First-principles data

* RbGaS2 [C2/c]: r2SCAN+rVV10 unit-cell volume (64 atoms) 1659 Å³, volume per atom 25.92 Å³
* monoclinic GaTe [C2/m]: r2SCAN+D3(BJ) unit-cell volume (Z = 12) 729.4 Å³, volume per atom 30.39 Å³